First-principles data

Compound	Symmetry	System	Theory	Remark	Result	lab value
Ag2HgSiTe4	I-42m	-	r²SCAN	-	B_0 44 GPa	-
Mn3TeS8	R-3m	-	r2SCAN+rVV10	-	net magnetization 0.44 T; Fermi-level spin polarization 100 %	-
MgCdSn2As4	I-4	-	r2SCAN with spin–orbit coupling	The undoped crystal's own electrons and holes change the coefficient by 10 μV/K or more up to 10¹⁸ per cm³ at 600 K and up to 10¹⁹ at 900 K, and the second set's often at heavier doping and lower temperature too. Those values, of which some even have their sign reversed, hang on the gap, and on giving electrons and holes the same relaxation time. r2SCAN usually makes a gap too narrow. HSE06 gives these bands a gap of 0.80 eV	σ_a/τ (undoped, 300 K) 6.4e-05 ×10¹⁸ per Ω m s; σ_a/τ (undoped, 600 K) 0.025 ×10¹⁸ per Ω m s; σ_a/τ (undoped, 900 K) 0.23 ×10¹⁸ per Ω m s; σ_cc/τ at zero doping and T = 300 K 6.7e-05 ×10¹⁸ per Ω m s; σ_cc/τ at zero doping and T = 600 K 0.025 ×10¹⁸ per Ω m s; σ_cc/τ at zero doping and T = 900 K 0.23 ×10¹⁸ per Ω m s	-
Mg deposited on GaSb(110)	-	-	r2SCAN with HSE06 band edges	this method failed a lab check: a barrier's change between two contacts on one III–V crystal; this method failed a lab check: a barrier's change between two nitrides or other such compounds on Si or Ge	E_c − E_F at the interface 0.34 eV; E_F − E_v at the interface 0.20 eV	Mg on GaSb: Schottky barrier for electrons 0.3 eV (300 K, n-type; average where reported values spread)
La2HfN2S2	I4/mmm	-	r2SCAN with spin–orbit coupling	The undoped crystal's own electrons and holes change the coefficient by 10 μV/K or more up to 10¹⁸ per cm³ at 900 K, and the second set's often at heavier doping and lower temperature too. Those values hang on the gap, and on giving electrons and holes the same relaxation time. r2SCAN usually makes a gap too narrow. HSE06 gives these bands a gap of 1.62 eV	σ_a/τ (undoped, 600 K) 0.00038 ×10¹⁸ per Ω m s; σ_a/τ (undoped, 900 K) 0.019 ×10¹⁸ per Ω m s; σ_cc/τ at zero doping and T = 600 K 4.8e-05 ×10¹⁸ per Ω m s; σ_cc/τ at zero doping and T = 900 K 0.0025 ×10¹⁸ per Ω m s	-
La4SnAs2Te	P2/m	-	r2SCAN+rVV10	-	ρλ product along the least favorable axis 92.7 ×10⁻¹⁶ Ω m²	-
Zr2ZnSi	P2_1/m	-	r²SCAN	-	imaginary part of the dielectric constant due to interband transitions at 0.5 eV 37; imaginary part of the dielectric constant due to interband transitions at 0.75 eV 25; imaginary part of the dielectric constant due to interband transitions at 1 eV 23; imaginary part of the dielectric constant due to interband transitions at 1.25 eV 18; imaginary part of the dielectric constant due to interband transitions at 1.5 eV 14; imaginary part of the dielectric constant due to interband transitions at 2 eV 14	-
Sc7Ru3	C2/m	-	r²SCAN	-	Re ε_r at 633 nm wavelength 4.0; imaginary part of the relative permittivity at 633 nm 28	-
chalcopyrite CuGaTe2	I-42d	temperature: 300, mass of: Cu, mass: 7.0	Boltzmann equation in r2SCAN+rVV10, with Cu's mass set to 7	-	average lattice thermal conductivity at 300 K (BTE, r2SCAN) with the atomic mass of one element changed 27.81 W/(m K); maximum directional κ_L at 300 K from the r2SCAN phonon Boltzmann transport equation with one element's mass modified 28.36 W/(m K); minimum over directions of the lattice thermal conductivity κ_l at 300 K from r2SCAN Boltzmann transport with mass substitution on one element 26.70 W/(m K); ratio of maximum to minimum directional lattice thermal conductivity at 300 K from the Boltzmann transport equation with r2SCAN and an altered atomic mass for one element 1.06; r2SCAN BTE isotope-pure κ_ph at T = 300 K, averaged over directions, with one element assigned a different mass 29.29 W/(m K); average phonon linewidth-to-frequency ratio at 300 K from the r2SCAN Boltzmann transport equation with the mass of one element modified 1.30 %	-
CsNaRu2O8	C2/m	-	r²SCAN	-	largest magnetic moment from the spin density integrated over an atomic sphere 0.36 μ_B	-
Ba10CaLa	I4/mmm	-	GGA-PBEsol	-	enthalpy of formation 0.05 eV/atom	-
SnGe2Si	I-42d	-	strained cells' stresses (r2SCAN)	-	longitudinal elastic stiffness given to AMSET 133 GPa	-
Ca2ZnP2	Cmc21	holes	r2SCAN with spin–orbit coupling	-	Seebeck coefficient at 300 K and a carrier concentration of 1e+18 cm⁻³ 440 μV K⁻¹; Seebeck coefficient at 300 K and a carrier concentration of 1e+19 cm⁻³ 251 μV K⁻¹; Seebeck coefficient at 300 K and a carrier concentration of 1e+20 cm⁻³ 113 μV K⁻¹; Seebeck coefficient at 300 K and a carrier concentration of 1e+21 cm⁻³ 49 μV K⁻¹	-
La15GdO24	C2	(001) surface, ending in La3GdO6 over LaO2, from the bulk band edges	HSE	-	valence band maximum below the vacuum level 5.14 eV	-
K12BaY13BiS25	P1	neutral S vacancy	r²SCAN	-	ΔM_tot per vacancy 0.00 μ_B	-
Cs2Li2NiF6	C2/m	-	r2SCAN+U	-	Cs 5p orbital occupancy per atom 5.9; band center ε_5p − E_VBM of occupied Cs states -5.20 eV; Ni 3d orbital occupancy per atom 8.1; band center ε_3d − E_VBM of occupied Ni states -1.64 eV; F 2p orbital occupancy per atom 5.8; band center ε_2p − E_VBM of occupied F states -1.94 eV	-
KTl2UBr6	R3	-	r2SCAN+U	-	U 5f orbital occupancy per atom 3.2; band center ε_5f − E_VBM of occupied U states -0.08 eV; Br 4p orbital occupancy per atom 5.4; band center ε_4p − E_VBM of occupied Br states -3.25 eV	-
CrZn15	P-6m2	-	r²SCAN	-	Cr 3d orbital occupancy per atom 5.4; chromium 3d band centre (filled states only, Fermi level at zero) -2.11 eV; Zn 3d orbital occupancy per atom 10; zinc 3d band centre (filled states only, Fermi level at zero) -8.07 eV	-
FeNi4Rh	P6/mmm	-	r²SCAN	-	imaginary part of the dielectric constant due to interband transitions at 3 eV 14; imaginary part of the dielectric constant due to interband transitions at 5 eV 4.8	-
GeClF3	P2_1	-	HSE	-	calculated E_gap 6.28 eV	-
ZnSiN2	I-42d	+2% biaxial strain in the (110) plane, other dimensions held	HSE	-	minimum optical phonon frequency ω_min at the Γ point (imaginary modes negative) 178.3 cm⁻¹	-
pyrite-type GeN2	-	under biaxial strain of +0.5% in the (001) plane	GGA-PBEsol	-	electron effective mass m* 0.50 m0	-
C13H11NO3S	P-1	-	r2SCAN+rVV10 shifted to the HSE06 gap	-	E_onset (direct absorption, α = 1/μm) 2.84 eV; calculated optical absorption onset relative to E_g 0.07 eV; E_onset (direct absorption, α = 10/μm) 2.93 eV; 589 nm absorption coefficient due to k-conserving transitions 0.00 per μm; ideal PCE at 0.5 μm absorber thickness (direct transitions only) 5.1 %	-
Ca3Sn4Te8	C2/m	-	r2SCAN+rVV10	-	density of states at the Fermi level with spin-orbit coupling 0.23 per eV per atom	-